crystal & symmetry & system & theory & median mean free path of heat carriers [nm] & median group velocity of heat-carrying phonons [km/s] & thermal-conductivity-weighted median phonon lifetime [ps] \\
\hline
SrMg$_2$O$_3$ & Immm & at T = 600 K & r²SCAN & 3.5 & 3.8 & 1.1 \\
CsCl-type CsI & - & at T = 300 K & r2SCAN+rVV10 & 7.0 & 1.2 & 5.4 \\
marcasite-type RuAs$_2$ & Pnnm & at T = 600 K & r²SCAN & 22 & 2.6 & 9.3 \\
2H delafossite CuGaO$_2$ & - & at T = 600 K & r²SCAN & 53 & 3.6 & 12 \\